Calculations on S_N at the TiN(111)/GaN(10-10) interface (3.03×10¹⁴ per cm²) with DFT-r2SCAN (remark: the contact is strongly strained; a lone dopant may differ; an idealized interface; this method failed its lab check on Si and Ge) yield an energy relative to the main interface site (in place of N, in the interior of TiN) of 2.04 eV.
Calculations on PuRaCl6 in R-3 with r²SCAN+U yield a mean Bader basin volume (Ra) of 33.6 Å³, a mean Bader basin volume (Pu) of 18.0 Å³ and a mean Bader basin volume (Cl) of 35.7 Å³.
With r²SCAN+rVV10 with HSE06 band edges, we obtain for monolayer Sb2Te3 on Cu(100) (remark: this method failed a lab check: a barrier's change between two contacts, against spectra) an electron barrier of -0.278 eV and a hole barrier of 1.01 eV.
With DFT-HSE06, we obtain for the (010) surface of Rb2BeF4 in Pnma (ending in F over Rb2BeF2, from the bulk band edges) a surface ionization energy of 9.21 eV.
Calculations on Rh2ZrIn in Fm-3m with DFT-r2SCAN yield an electrons per atom (filled shells, In 5p) of 2.3 and a band centre from the Fermi level (filled shells, In 5p) of -3.59 eV.
Calculations on the NbB (010)/MnF2 (100) interface with r²SCAN+rVV10 yield a shortest distance across of 2.09 Å and an interface dipole of -0.949 eV.
With DFT-r2SCAN, we obtain for Cu2YKO4 in P4/mmm a rms displacement along one axis at 298 K (K) of 0.104 Å, a rms displacement along one axis at 298 K (Y) of 0.070 Å, a rms displacement along one axis at 298 K (Cu) of 0.070 Å and a rms displacement along one axis at 298 K (O) of 0.084 Å.
With GAM, we obtain for the point defect Li_{Sn} in perovskite SnBaO3 (1 in 8) a net spin moment of the cell of 3.002 μB and a largest spin moment on one atom of 0.254 μB.
With EAM (force field), we obtain for Cu3Au in Pmmm a lowest optical phonon at the zone centre (negative if imaginary) of 89.09 cm⁻¹.
With r²SCAN+rVV10, we obtain for VMg3S4 in P4/mmm a volume of 17.1 Å³/atom.
With r²SCAN shifted to the HSE06 gap, we obtain for NaCuC2O6 in R-3 a calculated onset above band gap of 0.06 eV, an onset of direct absorption at 10 per μm of 2.16 eV, a direct absorption at 589 nm of 0.00 per μm and an efficiency of an ideal solar cell 0.5 μm thick by direct absorption of 18.8 %.
Calculations on AlZnNi3Ca in P2/m (-1.5% uniaxial strain along [100]) with DFT (LDA) yield a calculated band gap of 0.00 eV.
With r²SCAN+rVV10, we obtain for Fd-3m Bi2Ir2O7(100) on Pm-3m MgAu(100) a work of separation of 3.61 J/m², a shortest distance across of 1.93 Å and a contact potential of 1.58 eV.
With DFT-PBEsol, we obtain for Pt3Ni3Mg2 in Pmmm (on the lattice of Pt3Ni3Zn2) a longitudinal speed of sound in a polycrystal of 5.064 km/s, a transverse speed of sound in a polycrystal of 2.610 km/s and an elastic Debye temperature of 371.7 K.
With r²SCAN+D3(BJ)-ATM, we obtain for monoclinic benzene (C6H6) (-1.5% biaxial strain in the (001) plane) an energy relative to the unstrained cell of 0.161 meV/atom and a mean in-plane stress, positive in tension of -0.186 GPa.
With DFT-HSE06, we obtain for the point defect Mn_{i} in bixbyite Y2O3 an emission width at 300 K (electron capture at charge +3) of 0.88 eV.